* LaPtSb in P6₃/mmc, no. 194: r2SCAN+rVV10 D(EF) 0.24 per eV per atom
* La4AsSe3 in I4/mmm: r2SCAN+rVV10 D(EF) 0.50 per eV per atom
* K₂GdIrO₆ in Fm3̄m, no. 225: r²SCAN D(EF) 0.45 per eV per atom
* FePt₂Sn₄ in R3̄m, no. 166: r²SCAN D(EF) 0.41 per eV per atom
* Ce₄Sb₃ in I4̄3d, no. 220: r2SCAN+rVV10 D(EF) 0.45 per eV per atom
* RhPt₄ in I4/m, no. 87: r²SCAN D(EF) 1.26 per eV per atom
* Y₃Ni₆Ga₂ in Im3̄m, no. 229: r²SCAN D(EF) 0.64 per eV per atom
* NbNiRhCu in I4̄m2, no. 119: r²SCAN D(EF) 0.47 per eV per atom
* Sr2ScGeS5 in Cmc21: r²SCAN D(EF) 0.061 per eV per atom
* LaAuGaAl₂ in Imm2, no. 44: r²SCAN D(EF) 0.24 per eV per atom
* Ca2Y5Fe2 in Cmce: r²SCAN D(EF) 0.91 per eV per atom
* L21 Fe₂TiSn: r²SCAN D(EF) 0.55 per eV per atom
* TaCrCo in Amm2, no. 38: r²SCAN D(EF) 0.99 per eV per atom
* Pd₂Cu₈Zn in P1̄, no. 2: r²SCAN D(EF) 0.30 per eV per atom
* Fe₅Al in Cmmm, no. 65: r²SCAN D(EF) 0.53 per eV per atom
* CaLaRhPt in Amm2, no. 38: r²SCAN D(EF) 0.18 per eV per atom
* Cu₅S₄ in I4̄2m, no. 121: r²SCAN D(EF) 0.65 per eV per atom
* CoNi₂Pt in I4̄m2, no. 119: r²SCAN D(EF) 1.01 per eV per atom
* Mn₂NiSb₆ in P3̄1m, no. 162: r²SCAN D(EF) 0.43 per eV per atom
* Sr₂RhCu₂ in Immm, no. 71: r²SCAN D(EF) 0.42 per eV per atom
* Ti₃W in P2₁/m, no. 11: r²SCAN D(EF) 1.42 per eV per atom
* YMnCoB2 in I-4m2: r²SCAN D(EF) 0.35 per eV per atom
* Sc₅Pd₂Bi in I4/mcm, no. 140: r²SCAN D(EF) 0.64 per eV per atom
* Ta₂NbRuPt₂ in Pmma, no. 51: r²SCAN D(EF) 0.68 per eV per atom